Computed values

r²SCAN+rVV10 predicts that Nb9O18I10 [P-1] has a conventional cell volume (74 atoms) of 1801 Å³ and a volume per atom of 24.34 Å³.
PET-OMat-S (machine-learned potential) predicts that Li3Sb [Pm-3m] has a volume of the conventional unit cell (Z = 1) of 73.34 Å³ and a volume per atom of 18.34 Å³.
r2SCAN predicts that TiZnCdSe4 [I-4] has a cell volume of 374.5 Å³ and a number of atoms in the cell of 14.
r2SCAN gives Al2Ag3NiCu2 [Pm] a cell volume V of 113.7 Å³ and a number of atoms in the cell of 8.
PET-OMat-S (machine-learned potential) predicts that BiInK2I5Br [P1] has a unit cell volume (10 atoms) of 475.9 Å³ and a volume per atom of 47.59 Å³.
PBEsol predicts that InSbO4 [I41/amd] has a unit-cell volume of 325.6 Å³ and a number of atoms in the cell of 24.
r2SCAN predicts that Mg2YS3 [P-3m1] has a volume of the unit cell (Z = 1) of 113.2 Å³.
r2SCAN gives SnRh2Pa2 [P4/mbm] a cell volume V of 210.3 Å³ and a number of atoms in the cell of 10.
PBEsol gives Ni3CoSi4 [Pm] a unit cell volume of 93.71 Å³ and a number of atoms in the cell of 8.
r2SCAN gives In6P4SbAs [Cm] a volume of the conventional unit cell of 662.5 Å³, a number of atoms in the cell of 24 and a volume per atom of 27.60 Å³.
r2SCAN gives CoYSi [P4/nmm] a cell volume V of 104.0 Å³ and a number of atoms in the cell of 6.
rev-vdW-DF2 gives SnNi2MnS6 [Cm] a volume of the unit cell (20 atoms) of 339.6 Å³ and a volume per atom of 16.98 Å³.
r2SCAN predicts that In4As3Sb [Pmm2] has a cell volume of 241.0 Å³ and a number of formula units Z of 1.
r2SCAN gives Mo3V2Ta [I4/mmm] a cell volume V (24 atoms) of 362.8 Å³.
MACE-MPA-0 (machine-learned potential) predicts that Pb3SnCs4Br12 [I4/m] has a unit cell volume of 1675 Å³, a number of formula units Z of 2 and a volume per atom of 41.88 Å³.
r2SCAN gives Pd6La2B [P-3m1] a cell volume V of 159.7 Å³ and a number of atoms in the cell of 9.
r2SCAN gives Mo6SbS8 [R-3] a volume of the unit cell (hexagonal axes) of 831.1 Å³, a number of atoms in the cell of 45 and a volume per atom of 18.47 Å³.
PBEsol gives AgCuGa2Se4 [I-42m] a cell volume V (Z = 2) of 365.9 Å³.
MS2 gives Nb4P2O [P-6m2] a conventional cell volume of 109.4 Å³, a number of formula units Z of 1 and a volume per atom of 15.62 Å³.
r2SCAN gives TlK3O3 [C2/m] a unit-cell volume (28 atoms) of 567.8 Å³.
r2SCAN predicts that Hf3InN4 [Pm-3m] has a unit cell volume of 95.49 Å³, a number of formula units Z of 1 and a volume per atom of 11.94 Å³.
r²SCAN+U gives Mn7Li16SiTe8O48 [R3] a cell volume (hexagonal axes) of 2237 Å³ and a number of atoms in the cell of 240.
r2SCAN gives Al9Ir3Ba2 [C2/c] a unit cell volume (56 atoms) of 1045 Å³.
PBEsol predicts that Mo2NbTiN4 [P-6m2] has a volume of the conventional unit cell of 79.44 Å³, a number of atoms in the cell of 8 and a volume per atom of 9.931 Å³.